Simulation summary

DFT (PBEsol) run on KP3 [I4/mcm] finished: cell volume V (16 atoms) = 465.1 Å³
r2SCAN meta-GGA run on Ti5S8 [C2/m] finished: unit cell volume (26 atoms) = 471.6 Å³
PET-OMat-S (machine-learned potential) run on YNb2B6 [P6/mmm] finished: unit cell volume (Z = 1) = 90.51 Å³
DFT (PBEsol) run on Ca2LaPO6 [P2_1/c] finished: volume of the conventional unit cell (20 atoms) = 242.0 Å³, volume per atom = 12.10 Å³
HISS run on MgIrGa [I4mm] finished: unit cell volume = 89.05 Å³, number of atoms in the cell = 6
MACE-MPA-0 (machine-learned potential) run on Ni6In2N [Fm-3m] finished: unit cell volume (Z = 4) = 441.4 Å³, volume per atom = 12.26 Å³
HSE06 hybrid DFT run on alpha-LiAlO2 [R-3m] finished: conventional cell volume (hexagonal axes, 12 atoms) = 95.64 Å³
r²SCAN+rVV10 run on MnIn23As8Se23Br [Cm] finished: unit cell volume (Z = 2) = 3260 Å³, volume per atom = 29.11 Å³
r2SCAN meta-GGA run on Al6ON3 [P1] finished: unit cell volume (10 atoms) = 122.6 Å³
r2SCAN meta-GGA run on Sc2CoGe2 [P4/mbm] finished: unit-cell volume = 170.3 Å³, number of atoms in the cell = 10
DFT (PBEsol) run on In3Al2P2As3 [R3m] finished: volume of the unit cell (hexagonal axes) = 745.6 Å³, number of atoms in the cell = 30
r2SCAN meta-GGA run on CuAl [Pm-3m] finished: cell volume = 25.82 Å³, number of atoms in the cell = 2